At the r²SCAN level, Y4Rh2In5 (space group P2/m) shows a 400–700 nm absorption cross section per volume of a sphere in water in the small-particle limit of 21 μm²/μm³ and a 700–1350 nm absorption cross section per volume of a sphere in water in the small-particle limit of 4.4 μm²/μm³.
At the r²SCAN level, Sr2Pd3AgAs4 (space group P-4m2) shows a 400–700 nm absorption cross section per volume of a sphere in water in the small-particle limit of 32 μm²/μm³ and a 700–1350 nm absorption cross section per volume of a sphere in water in the small-particle limit of 5.3 μm²/μm³.
According to r²SCAN, tetragonal Hf2Pt3 (space group I4/mmm, tetragonal) has a 400–700 nm absorption cross section per volume of a sphere in water in the small-particle limit of 11 μm²/μm³ and a 700–1350 nm absorption cross section per volume of a sphere in water in the small-particle limit of 9.6 μm²/μm³.
At the r²SCAN level, orthorhombic Ni3Rh2Ga8 (space group Cmmm, orthorhombic) shows a 400–700 nm absorption cross section per volume of a sphere in water in the small-particle limit of 22 μm²/μm³ and a 700–1350 nm absorption cross section per volume of a sphere in water in the small-particle limit of 4.0 μm²/μm³.
According to r²SCAN, Zr5SiSb2 (space group I4/mcm) has a 400–700 nm absorption cross section per volume of a sphere in water in the small-particle limit of 15 μm²/μm³ and a 700–1350 nm absorption cross section per volume of a sphere in water in the small-particle limit of 6.5 μm²/μm³.
At the r²SCAN level, orthorhombic Y2PtIn3 (space group Pmm2, orthorhombic) shows a 400–700 nm absorption cross section per volume of a sphere in water in the small-particle limit of 17 μm²/μm³ and a 700–1350 nm absorption cross section per volume of a sphere in water in the small-particle limit of 5.6 μm²/μm³.
At the r²SCAN level, tetragonal TiNi5Si (space group P4/mmm, tetragonal) shows a 400–700 nm absorption cross section per volume of a sphere in water in the small-particle limit of 11 μm²/μm³ and a 700–1350 nm absorption cross section per volume of a sphere in water in the small-particle limit of 2.2 μm²/μm³.
According to r²SCAN, tetragonal MoNi2Pd (space group P4/mmm, tetragonal) has a 400–700 nm absorption cross section per volume of a sphere in water in the small-particle limit of 10 μm²/μm³ and a 700–1350 nm absorption cross section per volume of a sphere in water in the small-particle limit of 3.2 μm²/μm³.
According to r²SCAN, Cu5Si (space group Amm2) has a 400–700 nm absorption cross section per volume of a sphere in water in the small-particle limit of 18 μm²/μm³ and a 700–1350 nm absorption cross section per volume of a sphere in water in the small-particle limit of 3.1 μm²/μm³.
According to r²SCAN, orthorhombic Ni8Ge2As (space group Immm, orthorhombic) has a 400–700 nm absorption cross section per volume of a sphere in water in the small-particle limit of 21 μm²/μm³ and a 700–1350 nm absorption cross section per volume of a sphere in water in the small-particle limit of 4.3 μm²/μm³.
At the r²SCAN level, monoclinic Mg8IrAu2 (space group C2/m, monoclinic) shows a 400–700 nm absorption cross section per volume of a sphere in water in the small-particle limit of 17 μm²/μm³ and a 700–1350 nm absorption cross section per volume of a sphere in water in the small-particle limit of 3.5 μm²/μm³.
According to r²SCAN, MgAuAl4Ge2 (space group R-3m) has a 400–700 nm absorption cross section per volume of a sphere in water in the small-particle limit of 6.1 μm²/μm³ and a 700–1350 nm absorption cross section per volume of a sphere in water in the small-particle limit of 6.2 μm²/μm³.